Pu6VO12 [P-1]
functional: r²SCAN+U
site-projected magnetic moment of V: 1.59 μB

HfCo2Pd [P4/mmm]
functional: r2SCAN meta-GGA
site-projected magnetic moment of Hf: -0.28 μB
site-projected magnetic moment of Co: 1.34 μB
site-projected magnetic moment of Pd: -0.05 μB

Ba2GaGe [Amm2]
functional: r2SCAN meta-GGA
site-projected magnetic moment of Ga: 0.10 μB

Mn2Pt5In [Pbam]
functional: r2SCAN meta-GGA
site-projected magnetic moment of Mn: 4.13 μB
site-projected magnetic moment of In: -0.04 μB